DFT results

formula & symmetry & theory & result \\
\hline
NaBaGdTe$_{3}$ & Cmcm & DFT-PBE & conventional cell volume (Z = 4) 840.0 Å³; volume per atom 35.00 Å³ \\
Pt$_{2}$PdCu$_{3}$ & P4/mmm & MACE-MPA-0 (machine-learned potential) & conventional cell volume (6 atoms) 83.00 Å³ \\
PbFCl-type BaFBr & - & PET-OMAD-S (machine-learned potential) & conventional cell volume (6 atoms) 147.9 Å³ \\
Ga$_{2}$AlAs$_{2}$Sb & I-4m2 & DFT-PBE & conventional cell volume 307.9 Å³; number of atoms in the cell 12 \\
CoGa$_{2}$ & P4/mmm & DFT-r2SCAN & conventional cell volume 43.83 Å³; number of atoms in the cell 3 \\
KLaHf$_{2}$O$_{6}$ & P4/mmm & r²SCAN+D3(BJ)-ATM & conventional cell volume 137.6 Å³; number of formula units Z 1 \\
FeNi & Pm-3m & DFT-PBEsol & conventional cell volume (2 atoms) 22.07 Å³ \\
Mg$_{3}$La$_{4}$Sn & R-3m & MACE-MPA-0 (machine-learned potential) & conventional cell volume (hexagonal axes, 24 atoms) 738.8 Å³ \\
ZrFeAl3 & Pnma & DFT-r2SCAN & conventional cell volume (Z = 4) 328.2 Å³ \\
Fr$_{3}$FeH$_{6}$ & Fm-3m & DFT-r2SCAN & conventional cell volume (Z = 4) 779.2 Å³ \\
Ba$_{2}$Tb$_{2}$Cu$_{2}$Ti$_{2}$O$_{11}$ & P4/mmm & r²SCAN+U & conventional cell volume 236.2 Å³; number of formula units Z 1 \\
CaSrTi2O6 & Amm2 & DFT (LDA) & conventional cell volume (20 atoms) 226.7 Å³ \\
ScRu2GeP & I4mm & DFT-HSE06 & conventional cell volume (Z = 2) 155.4 Å³; volume per atom 15.54 Å³ \\
Zr$_{6}$C$_{2}$O & Pnnm & DFT-r2SCAN & conventional cell volume 301.1 Å³; number of formula units Z 2 \\
Sc$_{3}$Ni$_{2}$Cu$_{3}$ & P-62m & DFT-r2SCAN & conventional cell volume 123.7 Å³; number of atoms in the cell 8; volume per atom 15.46 Å³ \\
Cd3TeSe2 & P3m1 & r²SCAN+rVV10 & conventional cell volume 364.3 Å³; number of formula units Z 2 \\
half-Heusler LiZnN & - & CHGNet 0.3.0 (machine-learned potential) & conventional cell volume (Z = 4) 119.5 Å³ \\
Co$_{3}$CuInSn & P3m1 & N12 & conventional cell volume (Z = 1) 79.72 Å³ \\
Sr$_{3}$SiCl$_{2}$ & Immm & DFT-PBEsol & conventional cell volume (Z = 2) 358.1 Å³ \\
Ba$_{6}$SbP$_{3}$ & I-42d & r²SCAN+rVV10 & conventional cell volume 2963 Å³; number of formula units Z 8 \\
α-BaAl$_{2}$Ge$_{2}$ & - & r²SCAN+rVV10 & conventional cell volume 477.0 Å³; number of formula units Z 4; volume per atom 23.85 Å³ \\
Ag2GeS2Te & Imm2 & DFT-HSE06 & conventional cell volume 305.8 Å³; number of formula units Z 2; volume per atom 25.49 Å³ \\
Zr$_{2}$InAl & Pmmm & DFT-PBEsol & conventional cell volume 80.08 Å³; number of formula units Z 1 \\
Mg$_{9}$AgIn$_{2}$ & P4/mmm & DFT-r2SCAN & conventional cell volume 257.3 Å³; number of formula units Z 1; volume per atom 21.44 Å³ \\
Y$_{3}$PtZn$_{2}$ & P-3m1 & PET-OMAD-S (machine-learned potential) & conventional cell volume 127.0 Å³; number of formula units Z 1 \\
NbMoReWS$_{8}$ & Pmm2 & PBE+D3(BJ) & conventional cell volume (12 atoms) 206.2 Å³; volume per atom 17.18 Å³ \\
BaAuNiF$_{6}$ & C2 & MACE-MPA-0 (machine-learned potential) & conventional cell volume 323.1 Å³; number of formula units Z 2; volume per atom 17.95 Å³ \\
delafossite AgInO2 & R-3m & r²SCAN+rVV10 & conventional cell volume (hexagonal axes) 174.8 Å³; number of formula units Z 3 \\
KMg2Fe3S7 & R3m & DFT-r2SCAN & conventional cell volume (hexagonal axes, 39 atoms) 879.5 Å³; volume per atom 22.55 Å³ \\
tetragonal NaTaO$_{3}$ & - & MACE-MPA-0+D3(BJ) (machine-learned potential) & conventional cell volume 120.3 Å³; number of formula units Z 2 \\
K4AuOCl & Cmcm & r²SCAN+rVV10 & conventional cell volume (28 atoms) 830.8 Å³; volume per atom 29.67 Å³ \\
Rb$_{5}$FeO$_{4}$ & Pmn2$_{1}$ & PBE+U & conventional cell volume 467.4 Å³; number of formula units Z 2; volume per atom 23.37 Å³ \\